We ran r2SCAN on Ce(IO3)3 [P21/c, No. 14] and found that its cell volume (52 atoms) is 820.0 Å³.

When W2AgPt [Pmm2] is calculated with EAM (force field), the cell volume (4 atoms) is 68.12 Å³.

We ran r2SCAN+D3(BJ)-ATM on TiVRhGa [F-43m, No. 216] and found that its cell volume is 228.6 Å³ and its number of formula units Z is 4.

We ran OFR2 on RuPtNi4Si6 [Pmm2] and found that its cell volume is 146.3 Å³ and its number of formula units Z is 1.

We ran r2SCAN on HfZrRh2 [Amm2, No. 38] and found that its cell volume is 142.2 Å³ and its number of formula units Z is 2.

We ran PBE on NiTaN2 [P-6m2, No. 187] and found that its cell volume is 41.10 Å³ and its number of formula units Z is 1.

When FeNi4Al5 [P4/mmm] is calculated with r2SCAN, the cell volume is 119.2 Å³ and the number of formula units Z is 1.

When BiSbSTe2 [C2/m, No. 12] is calculated with r2SCAN+rVV10, the cell volume (Z = 4) is 625.5 Å³ and the volume per atom is 31.27 Å³.

We ran r2SCAN on LiBaLaTeO6 [F-43m, No. 216] and found that its cell volume (40 atoms) is 512.0 Å³.

When TiTaN2 [P4/mmm] is calculated with PBEsol, the cell volume is 39.81 Å³ and the number of formula units Z is 1.

When Sr2Ag2Al [Immm, No. 71] is calculated with HSE12s, the cell volume is 280.8 Å³ and the number of atoms in the cell is 10.

When AgAlSiSe4 [I-4, No. 82] is calculated with r2SCAN+rVV10, the cell volume (14 atoms) is 349.3 Å³ and the volume per atom is 24.95 Å³.

When K4CuFeS4 [I222, No. 23] is calculated with r2SCAN, the cell volume is 510.4 Å³ and the number of formula units Z is 2.

We ran PBEsol on Ga3NP2 [Imm2] and found that its cell volume is 201.5 Å³ and its number of formula units Z is 2.

When HfTi3C2As2 [P3m1, No. 156] is calculated with MACE-MPA-0 (machine-learned potential), the cell volume is 111.2 Å³ and the number of atoms in the cell is 8.

When Sc2As [P4/nmm, No. 129] is calculated with MS-B86bl, the cell volume (Z = 2) is 121.5 Å³.

We ran PBE+U on Tl2Mn4O9 [C2/m, No. 12] and found that its cell volume is 811.8 Å³ and its number of atoms in the cell is 60.

We ran r2SCAN on ScPt2Zn2Ga2 [R-3m, No. 166] and found that its cell volume (hexagonal axes, Z = 3) is 340.4 Å³ and its volume per atom is 16.21 Å³.

We ran PET-OMAD-S (machine-learned potential) on BaCa3Be2N4 [Amm2] and found that its cell volume is 316.7 Å³ and its number of formula units Z is 2.

We ran HSE06 on Ag4SbBi [F-43m, No. 216] and found that its cell volume is 513.4 Å³ and its number of atoms in the cell is 24.

When PdBe4Zn [Pmma, No. 51] is calculated with r2SCAN, the cell volume is 117.7 Å³, the number of formula units Z is 2 and the volume per atom is 9.810 Å³.

When CsYCdSe3 [Cmcm, No. 63] is calculated with PBE+D3, the cell volume is 740.2 Å³, the number of atoms in the cell is 24 and the volume per atom is 30.84 Å³.

When LiRhSiO4 [Pnma, No. 62] is calculated with r2SCAN, the cell volume (Z = 4) is 274.4 Å³ and the volume per atom is 9.800 Å³.

When K2GePoO6 [R3, No. 146] is calculated with r2SCAN, the cell volume (hexagonal axes) is 453.6 Å³ and the number of atoms in the cell is 30.

When Pb2HfTiO6 [R3m, No. 160] is calculated with PBEsol, the cell volume (hexagonal axes) is 394.7 Å³ and the number of formula units Z is 3.

When LiRuAs [P4/nmm] is calculated with r2SCAN+rVV10, the cell volume is 97.14 Å³ and the number of formula units Z is 2.

When HfTa4N4 [I4/m, No. 87] is calculated with PBEsol, the cell volume (Z = 2) is 207.8 Å³ and the volume per atom is 11.54 Å³.

We ran SevenNet-l3i5 (machine-learned potential) on Sc2OS [R-3m, No. 166] and found that its cell volume (hexagonal axes) is 167.8 Å³ and its number of formula units Z is 3.

We ran PET-MAD-S 1.6 (machine-learned potential) on CuAl5 [P-3m1, No. 164] and found that its cell volume (12 atoms) is 182.0 Å³.

When Ba2Mg3As2Te2 [P2/m] is calculated with r2SCAN+rVV10, the cell volume (Z = 2) is 573.8 Å³.

We ran PBEsol on Ga3Al2N4Sb [Cm, No. 8] and found that its cell volume is 265.5 Å³, its number of formula units Z is 2 and its volume per atom is 13.28 Å³.

When RbTe2F9 [P-1, No. 2] is calculated with r2SCAN+rVV10, the cell volume is 385.0 Å³ and the number of atoms in the cell is 24.